First-principles data

Compound	Space group	Method	Remark	Result
InNi2Sn	#123	r2SCAN	-	volume of the unit cell (4 atoms) 61.16 Å³
Ba3Ga3Si2TaO14	#150	SevenNet-0 (machine-learned potential)	-	volume of the unit cell (Z = 1) 339.9 Å³
CeTh2O6	P-3m1	r2SCAN	-	volume of the unit cell (9 atoms) 128.2 Å³
T′-La2CuO4	#139	r2SCAN+rVV10	-	volume of the unit cell 198.9 Å³; number of formula units Z 2; volume per atom 14.21 Å³
BiZnO2Br	#99	r2SCAN+rVV10	-	volume of the unit cell 93.85 Å³; number of atoms in the cell 5
HfTaNb7	Cm	SG4	-	volume of the unit cell 322.6 Å³; number of atoms in the cell 18
MoBC	#187	r2SCAN	doubtful: it relaxed to a cell whose proportions differ from the given one's by over 8%	volume of the unit cell (3 atoms) 26.88 Å³
K2PaCl6	#14	r2SCAN+rVV10	-	volume of the unit cell 549.7 Å³; number of atoms in the cell 18; volume per atom 30.54 Å³
Ti2CdN2	P4mm	PET-OMAD-S (machine-learned potential)	-	volume of the unit cell (Z = 1) 78.86 Å³; volume per atom 15.77 Å³
MnFe	Cmmm	PBEsol	doubtful	volume of the unit cell 125.0 Å³; number of atoms in the cell 12
Ba2PdS	#74	HSE06	-	volume of the unit cell (32 atoms) 1082 Å³
Co3Pt	#123	EAM (force field)	-	volume of the unit cell 47.94 Å³; number of atoms in the cell 4
SrCa5O6	#12	HSE06	-	volume of the unit cell (Z = 2) 346.8 Å³
RuAg2O5	#107	r2SCAN+D3(BJ)	-	volume of the unit cell (Z = 2) 232.9 Å³; volume per atom 14.56 Å³
Hg3S2Te	#160	Stillinger-Weber (force field)	-	volume of the unit cell (hexagonal axes) 496.6 Å³; number of formula units Z 3
Mn2SiSe4	#121	LDA	-	volume of the unit cell 323.2 Å³; number of formula units Z 2; volume per atom 23.08 Å³
Sc3BiSeS5	#11	PET-OMat-S (machine-learned potential)	-	volume of the unit cell (Z = 2) 433.5 Å³; volume per atom 21.68 Å³
Ru3BeSi2	#139	r2SCAN	-	volume of the unit cell 282.5 Å³; number of formula units Z 4
HfPt6Ga	P4/mmm	r2SCAN	-	volume of the unit cell 124.2 Å³; number of atoms in the cell 8
B6AsP3Sb2	#1	PBEsol	-	volume of the unit cell 164.6 Å³; number of atoms in the cell 12; volume per atom 13.72 Å³
Hg2Zn2SSe3	#6	Stillinger-Weber (force field)	-	volume of the unit cell 196.9 Å³; number of formula units Z 1
rock-salt LiBr	#225	MACE-MPA-0 (machine-learned potential)	-	volume of the unit cell 168.8 Å³; number of atoms in the cell 8; volume per atom 21.10 Å³
PdSe5	#10	PBEsol	-	volume of the unit cell (6 atoms) 125.4 Å³
HfRh4Zn2Ga	P4/mmm	HSE06	-	volume of the unit cell (Z = 1) 113.8 Å³
Mg3SnO	#221	MACE-MPA-0 (machine-learned potential)	-	volume of the unit cell (Z = 1) 81.71 Å³
Sr2Pd2Au2Si3Ge	#5	PBEsol	-	volume of the unit cell 380.6 Å³; number of atoms in the cell 20
YZnPO	#166	r2SCAN	-	volume of the unit cell (hexagonal axes, 24 atoms) 398.6 Å³
CoNi5	P-6m2	MEAM (force field)	-	volume of the unit cell (6 atoms) 65.77 Å³
YSc5N6	#12	MACE-MPA-0 (machine-learned potential)	-	volume of the unit cell (Z = 2) 290.4 Å³
HfTa2VC2	#6	r2SCAN+SOC	-	volume of the unit cell 81.84 Å³; number of atoms in the cell 6
Nd2O3	#127	r2SCAN	-	volume of the unit cell (Z = 2) 144.4 Å³
NiCuP2	P-3m1	PET-OMat-S (machine-learned potential)	-	volume of the unit cell (Z = 1) 54.09 Å³